Computed values

TiVCr4 [F-43m, No. 216], at the lattice parameters of TiTaCr4 | HSE06 | lowest optical phonon at the zone centre (negative if imaginary): 215.5 cm⁻¹
ScRh2NiB [P4/mmm, No. 123] | rev-vdW-DF2 | lowest optical phonon at the zone centre (negative if imaginary): 105.0 cm⁻¹
SnPb2O4 [P1, No. 1], (001) plane strained biaxially by +1.5% | rVV10 | lowest optical phonon at the zone centre (negative if imaginary): 48.94 cm⁻¹
BiSbTe3 [P2/m], at 0.5 GPa | PET-OMAD-S+D3(BJ) (machine-learned potential) | lowest optical phonon at the zone centre (negative if imaginary): 41.80 cm⁻¹
BaLaAu2Zn2 [P-3m1, No. 164] | HSE06 | lowest optical phonon at the zone centre (negative if imaginary): 48.22 cm⁻¹
YScGe2O7 [C2, No. 5] | MACE-MPA-0+D3(BJ) (machine-learned potential) | lowest optical phonon at the zone centre (negative if imaginary): 86.34 cm⁻¹
Ga5P3Se3 [Pmm2, No. 25] | PET-MAD-S 1.6 (machine-learned potential) | lowest optical phonon at the zone centre (negative if imaginary): 51.44 cm⁻¹
ordered VSi0.75Ge0.25 [R3, No. 146] | r2SCAN | lowest optical phonon at the zone centre (negative if imaginary): 143.2 cm⁻¹
Al4SiC4 [P63mc, No. 186], (0001) plane strained biaxially by +0.75% | PBEsol | lowest optical phonon at the zone centre (negative if imaginary): 80.67 cm⁻¹
AlPbO3 [P-31m, No. 162] | MACE-MPA-0 (machine-learned potential) | lowest optical phonon at the zone centre (negative if imaginary): -86.62 cm⁻¹
ordered Sn0.2Ge0.8 [R3m, No. 160] | PBEsol | lowest optical phonon at the zone centre (negative if imaginary): 36.13 cm⁻¹
In2Al2N3Sb [Cm, No. 8] | r2SCAN | lowest optical phonon at the zone centre (negative if imaginary): 77.48 cm⁻¹